Calculated properties

compound	theory	result
I-42d CdSnP2(101) on R3m GeTe(11-20)	r2SCAN+rVV10 with HSE06 band edges	valence band step from GeTe to CdSnP₂ -0.592 eV; conduction band step from GeTe to CdSnP₂ -0.0984 eV
alpha-NaN₃	r2SCAN	dNN(N–N) 1.17 Å; shortest Na–N distance 2.45 Å